Compound	Space group	Functional	Remark	Theoretical G0W0+BSE optical gap [eV]	Energy of the lowest-lying direct excitonic state at the G₀W₀+BSE level [eV]
Zn3BeSe4 (zinc beryllium selenide)	I-42m	G0W0 with the Wannier-Mott model (from r2SCAN)	with the binding by the Wannier-Mott model	3.35	3.35